Computed values

| compound | space group | theory | remark | result |
|---|---|---|---|---|
| trigonal BaMg2P2 | P-3m1 | DFT-LDA | - | unit-cell volume (5 atoms) 119.5 Å³ |
| trigonal Pb2MgS2Se | P-3m1 | DFT-LDA | - | unit-cell volume (6 atoms) 138.7 Å³ |
| CaYZnSbTe2 | R-3m | r2SCAN meta-GGA | - | unit-cell volume (hexagonal axes) 1118 Å³; number of formula units Z 6 |
| cubic KBF4 | P213 | r2SCAN meta-GGA | - | unit-cell volume (24 atoms) 329.5 Å³; volume per atom 13.73 Å³ |
| rhombohedral Zn3V2O8 | R-3m | HSE06 hybrid DFT | - | unit-cell volume (hexagonal axes) 434.6 Å³; number of formula units Z 3; volume per atom 11.14 Å³ |
| orthorhombic Zn4Si2O7(OH)2·H2O | Imm2 | r²SCAN+rVV10 | - | unit-cell volume (Z = 2) 454.4 Å³; volume per atom 11.36 Å³ |
| monoclinic SbAl3N4 | Cm | r2SCAN meta-GGA | - | unit-cell volume 230.0 Å³; number of formula units Z 2; volume per atom 14.37 Å³ |
| triclinic Cu2CdSiSe2Te2 | P1 | DFT (PBEsol) | - | unit-cell volume 196.5 Å³; number of formula units Z 1; volume per atom 24.56 Å³ |
| orthorhombic Co3Al | Immm | EAM (force field) | - | unit-cell volume 96.27 Å³; number of atoms in the cell 8; volume per atom 12.03 Å³ |
| YBiO3 | R-3 | r2SCAN meta-GGA | - | unit-cell volume (hexagonal axes) 463.8 Å³; number of formula units Z 6 |
| orthorhombic AgScSnSe3 | Cmcm | r2SCAN meta-GGA | - | unit-cell volume 602.6 Å³; number of atoms in the cell 24; volume per atom 25.11 Å³ |
| ilmenite-type ZnTiO3 | R-3 | r²SCAN+rVV10 | - | unit-cell volume (hexagonal axes, Z = 6) 306.6 Å³ |
| Ti4InSnC2 | P-6m2 | GAM | - | unit-cell volume (Z = 1) 119.4 Å³ |
| tetragonal KBa2PtO6 | P4/mmm | DFT (PBEsol) | - | unit-cell volume (10 atoms) 150.6 Å³ |
| trigonal LaYAl2O6 | P-3m1 | DFT (PBE) | - | unit-cell volume 128.8 Å³; number of formula units Z 1 |
| rhombohedral Mg2SnGeO6 | R3 | DFT (PBEsol) | - | unit-cell volume (hexagonal axes) 315.8 Å³; number of formula units Z 3; volume per atom 10.53 Å³ |
| hexagonal RbNbTe2 | P63/mmc | r²SCAN+rVV10 | - | unit-cell volume (8 atoms) 232.9 Å³ |
| cubic BaCoGa3 | Pm-3m | r2SCAN meta-GGA | - | unit-cell volume (5 atoms) 102.6 Å³; volume per atom 20.52 Å³ |
| orthorhombic Sr2Ni3Ge5 | Ibam | r2SCAN meta-GGA | - | unit-cell volume (Z = 4) 713.2 Å³ |
| hexagonal AuPd | P-6m2 | DFT (PBEsol) | doubtful | unit-cell volume (2 atoms) 31.60 Å³ |
| monoclinic Ca2HgSe3 | Cc | r²SCAN+rVV10 | - | unit-cell volume (24 atoms) 787.9 Å³ |
| Zn2SiO4 | Cmmm | DFT (PBEsol) | - | unit-cell volume 134.8 Å³; number of atoms in the cell 14 |
| orthorhombic WCrB2 | Amm2 | PET-OMat-S (machine-learned potential) | - | unit-cell volume 76.17 Å³; number of atoms in the cell 8 |
| monoclinic Cs2K4Zn2O5 | C2/m | r2SCAN meta-GGA | - | unit-cell volume (Z = 2) 546.5 Å³ |
| tetragonal Nb2CN | I4/mmm | DFT (PBE) | - | unit-cell volume (32 atoms) 353.8 Å³ |
| orthorhombic HfTiO4 | Pmmn | MACE-MPA-0 (machine-learned potential) | - | unit-cell volume 129.7 Å³; number of atoms in the cell 12 |
| cubic Lu3InC | Pm-3m | r2SCAN meta-GGA | - | unit-cell volume 108.3 Å³; number of formula units Z 1 |
| orthorhombic BaAg2AuZn | Imm2 | r2SCAN meta-GGA | - | unit-cell volume 240.3 Å³; number of formula units Z 2 |
| rhombohedral V3InO6 | R3 | DFT (PBEsol) | - | unit-cell volume (hexagonal axes) 315.3 Å³; number of formula units Z 3 |
| tetragonal ScAu2Sb | P4/mmm | DFT (PBEsol) | - | unit-cell volume 76.83 Å³; number of atoms in the cell 4 |
| InScB2N4 | I-42m | revTPSS | - | unit-cell volume 156.7 Å³; number of atoms in the cell 16 |
| orthorhombic Nb11Ta | Cmmm | DFT (PBEsol) | - | unit-cell volume 420.6 Å³; number of formula units Z 2; volume per atom 17.53 Å³ |